## quaternary Heusler MnFeCoSi
r2SCAN meta-GGA results
volume of the conventional unit cell (Z = 4): 172.2 Å³

## Na₂Co(CO₃)₂ in R3̄
r2SCAN+rVV10 results
volume of the conventional unit cell (hexagonal axes): 335.9 Å³
number of atoms in the cell: 33
volume per atom: 10.18 Å³

## Zn3Ge3P3Sb2As in Cm
DFT (PBEsol) results
volume of the conventional unit cell: 547.3 Å³
number of formula units Z: 2

## WGeSi in Cmmm
PET-OMAD-S (machine-learned potential) results
volume of the conventional unit cell (12 atoms): 169.7 Å³

## ordered Mg₀.₅Zn₀.₅Sr in Fm3̄m
DFT (PBEsol) results
volume of the conventional unit cell: 502.4 Å³
number of atoms in the cell: 16

## TaNbNi₂Si₂ in Pmn2₁
r2SCAN meta-GGA results
volume of the conventional unit cell (12 atoms): 159.8 Å³

## antifluorite Mg₂C
PET-MAD-S 1.6 (machine-learned potential) results
volume of the conventional unit cell: 160.9 Å³
number of formula units Z: 4

## Nb2CrFe3 in P63/mmc
MACE-MPA-0 (machine-learned potential) results
volume of the conventional unit cell (12 atoms): 160.6 Å³

## Ca₂Ag₂SeTeF₂ in P4mm
HISS results
volume of the conventional unit cell (8 atoms): 157.9 Å³
volume per atom: 19.74 Å³

## KAlSe2 in I-42d
DFT (PBEsol) results
volume of the conventional unit cell: 449.6 Å³
number of formula units Z: 4

## crystalline borazine (BNH₂)
r2SCAN+D3(BJ) results
volume of the conventional unit cell (Z = 12): 439.1 Å³

## ScCu₄Zn₈ in I4/mmm
r2SCAN meta-GGA results
volume of the conventional unit cell: 359.1 Å³
number of formula units Z: 2

## Ag3Ga2 in P-3m1
DFT-LDA results
volume of the conventional unit cell (5 atoms): 86.50 Å³

## Mo₂Si in I4/mcm
DFT-LDA results
volume of the conventional unit cell: 168.5 Å³
number of atoms in the cell: 12
volume per atom: 14.05 Å³

## In3AlSb2As2 in Pm
r2SCAN+rVV10 results
volume of the conventional unit cell (8 atoms): 237.0 Å³
volume per atom: 29.63 Å³

## MgCN₂ in C2/m
DFT (PBEsol) results
volume of the conventional unit cell: 86.57 Å³
number of atoms in the cell: 8

## CdSe in Fm-3m
r2SCAN meta-GGA results
volume of the conventional unit cell (8 atoms): 184.8 Å³

## Mo₃ReS₈ in P6̄m2
rev-vdW-DF2 results
volume of the conventional unit cell: 212.7 Å³
number of atoms in the cell: 12

## TiVCP in P-6m2
r2SCAN meta-GGA results
volume of the conventional unit cell (8 atoms): 93.92 Å³

## Au₄Cu₃In in I4/mmm
DFT (PBEsol) results
volume of the conventional unit cell: 246.0 Å³
number of atoms in the cell: 16
volume per atom: 15.38 Å³

## PtAuSn₈ in C222
DFT (PBEsol) results
volume of the conventional unit cell: 483.5 Å³
number of atoms in the cell: 20

## Co₃AgCu₄ in Cm
r2SCAN meta-GGA results
volume of the conventional unit cell: 193.9 Å³
number of atoms in the cell: 16

## pyrite-type NiSe2 in Pa-3
LAK results
volume of the conventional unit cell (12 atoms): 239.4 Å³

## Co(PO₄)(OH) in P1̄
r2SCAN+U results
volume of the conventional unit cell (Z = 2): 152.5 Å³

## Ti3Ni4 in R-3
DFT (PBEsol) results
volume of the conventional unit cell (hexagonal axes, 42 atoms): 530.7 Å³

## C₂₄H₁₂Cl₄N₄O₂S₈ in P1̄
DFT-LDA results
volume of the conventional unit cell (54 atoms): 633.7 Å³

## AgCuCoSn in F4̄3m
DFT-LDA results
remark: doubtful
volume of the conventional unit cell: 227.2 Å³
number of formula units Z: 4

## NaSbSSe in R3m
DFT (PBE) results
volume of the conventional unit cell (hexagonal axes): 298.0 Å³
number of atoms in the cell: 12
volume per atom: 24.83 Å³

## tetragonal AgGaS₂
MS0 results
volume of the conventional unit cell: 345.7 Å³
number of atoms in the cell: 16

## InBi in P4₂/mnm
DFT (PBEsol) results
volume of the conventional unit cell (Z = 4): 321.5 Å³
volume per atom: 40.18 Å³

## TaSn₂ in I4/mcm
DFT (PBEsol) results
volume of the conventional unit cell: 261.6 Å³
number of atoms in the cell: 12
volume per atom: 21.80 Å³

## TaMoCo₅Rh in P4/mmm
MACE-MPA-0 (machine-learned potential) results
volume of the conventional unit cell: 99.58 Å³
number of atoms in the cell: 8